Within r2SCAN+rVV10, NaCl(100) grown on Rb2PtS2(001) is found to have an ideal work of separation of 0.207 J/m^2, a smallest cross-interface atomic separation of 3.10 Å and an interface dipole of 0.442 eV.
Holes in Bi(BF4)3 in P63/m was studied in r2SCAN + SOC (remark: The holes are so heavy that they may hop rather than move in bands, which the calculation assumes), where its Seebeck coefficient (1e+18 cm⁻³ doping, 900 K) equals 844 μV K⁻¹, its Seebeck coefficient (1e+19 cm⁻³ doping, 900 K) equals 646 μV K⁻¹, its Seebeck coefficient (1e+20 cm⁻³ doping, 900 K) equals 447 μV K⁻¹ and its Seebeck coefficient (1e+21 cm⁻³ doping, 900 K) equals 247 μV K⁻¹.
La5Pt2Au2 in No. 64 was studied in r²SCAN, where its average volume per atom equals 27.9 Å³ per atom.
NiZnGa in Pmmm was studied in r²SCAN, where its wavelength of the reflectance dip equals 510 nm and its reflectance at the dip minimum equals 34 %.
Within r2SCAN+rVV10, CsCaI2Br in P4/mmm is found to have a nearest-neighbour Ca–Br distance of 2.81 Å, a nearest-neighbour Ca–I distance of 3.07 Å and a nearest-neighbour Cs–I distance of 4.16 Å.
La2CuAu3Si4 in P-4m2 was studied in r²SCAN, where its electric field gradient (EFG) Vzz at lanthanum nuclei equals 4.70 ×10²¹ V/m², its η of the EFG at La equals 0.06, its magnitude of e²qQ/h at the La site equals 23.4 MHz, its highest zero-field quadrupole resonance frequency of the La nuclei equals 5.02 MHz, its electric field gradient (EFG) Vzz at copper nuclei equals -2.49 ×10²¹ V/m² and its η of the EFG at Cu equals 0.00.
Within r²SCAN, Mg2Cd3S5 in No. 160 (+1.5% (0001) biaxial strain) is found to have a frequency of the lowest Γ-point optical mode (negative values denote imaginary frequencies) of 32.63 cm⁻¹, a direction-averaged optical dielectric constant of 4.723, a polarization-averaged long-wavelength refractive index of 2.173 and a signed birefringence (nε − nω) of -0.035.
Within PBEsol+DMFT at 600 K with a fixed double counting, Nd3Ni2Al5 in No. 127 (double counting: fixed, bands: pbesol, kelvin: 600) (remark: 4f levels left out) is found to have a magnetic-ion character at the poorer band edge in DMFT, set to 0 if gapless or if a wide band determines the gap of 0.00 %.